AuRhCu₂ (space group P4/mmm) | HISS (remark: doubtful: it relaxed to a cell whose proportions differ from the given one's by over 8%) | volume of the unit cell (4 atoms): 54.50 Å³
Ba₃La₆Co₂Cu (space group P-31m) | PET-OMat-S (machine-learned potential) | conventional cell volume: 461.9 Å³ | number of atoms in the cell: 12
ilmenite-type sodium bismuthate | DFT (LDA) | cell volume V (hexagonal axes): 418.6 Å³ | number of atoms in the cell: 30 | volume per atom: 13.95 Å³
B2 TaRu | DFT-PBEsol | conventional cell volume: 30.97 Å³ | number of formula units Z: 1
TiV2O4 (space group Pnma) | r2SCAN+U | volume of the unit cell: 321.7 Å³ | number of atoms in the cell: 28 | volume per atom: 11.49 Å³
Y5Rh4Si10 (space group P4/mbm) | DFT-r2SCAN | conventional cell volume: 674.1 Å³ | number of formula units Z: 2
Ca₃Cd₇(OH)₁₀Cl₁₀ (space group P2/m) | HSE06+D3 | conventional cell volume: 638.8 Å³ | number of atoms in the cell: 40
W₂Ir₃Zn (space group P4/mmm) | DFT-r2SCAN | conventional cell volume: 87.42 Å³ | number of formula units Z: 1
Ra2BaCoO4(O2) (space group P-1) | r2SCAN+U | unit cell volume: 372.2 Å³ | number of atoms in the cell: 20 | volume per atom: 18.61 Å³
Zn₅S₄Se (space group I-4m2) | DFT-r2SCAN | unit cell volume: 403.0 Å³ | number of formula units Z: 2 | volume per atom: 20.15 Å³
Nb₂S₃Se (space group P3m1) | PBE+D3(BJ) | volume of the conventional unit cell: 112.4 Å³ | number of atoms in the cell: 6
B₆P (boron subphosphide) (space group R-3m) | MACE-MPA-0 (machine-learned potential) | unit cell volume (hexagonal axes): 379.1 Å³ | number of atoms in the cell: 42
Ru4GeSi3 (space group R3) | DFT-PBEsol | conventional cell volume (hexagonal axes): 316.9 Å³ | number of formula units Z: 3
Ta3S2 (space group Aem2) | DFT-r2SCAN | volume of the unit cell: 733.2 Å³ | number of atoms in the cell: 40
Ag₂GaAlO₄ (space group P-3m1) | DFT-PBE | unit cell volume (8 atoms): 95.47 Å³
Na₂ThP₂ (space group P-3m1) | SevenNet-0 (machine-learned potential) | unit cell volume: 122.3 Å³ | number of formula units Z: 1
CrB-type yttrium monosilicide | AM05 | volume of the unit cell (8 atoms): 168.2 Å³
Cs₃TaO₈ (space group I-42m) | vdW-DF-cx | volume of the unit cell: 448.7 Å³ | number of atoms in the cell: 24
Na5Nd4Ge4O16F (space group I-4) | DFT-r2SCAN | conventional cell volume: 825.6 Å³ | number of atoms in the cell: 60
Hg₂Cd₂ZnTe₅ (space group Cm) | r2SCAN+rVV10 | unit cell volume: 665.6 Å³ | number of formula units Z: 2 | volume per atom: 33.28 Å³
AuAg₂In₄ (space group C2/m) | HSE12s | unit cell volume (Z = 2): 319.2 Å³
ScInPbI₆ (space group P312) | DFT-PBEsol | unit-cell volume: 375.2 Å³ | number of atoms in the cell: 9
ScMoN₃ (space group Pmc2₁) | DFT-HSE06 | cell volume V (Z = 2): 117.9 Å³
Mn2O3 (space group C2/c) | r2SCAN+U | conventional cell volume: 848.0 Å³ | number of formula units Z: 16